Simulation summary

Calculations on InSiSe3 (C2/m) with r2SCAN+rVV10 with HSE06 band edges yield a n type limit below conduction band of 0.87 eV.
Calculations on Au3SbS3 (R3c) with r2SCAN with HSE06 band edges yield a n type limit below conduction band of 0.45 eV.
With r2SCAN with HSE06 band edges, we obtain for tetragonal SrMg₃SiN₄ (I4₁/a) a n type limit below conduction band of 0.43 eV.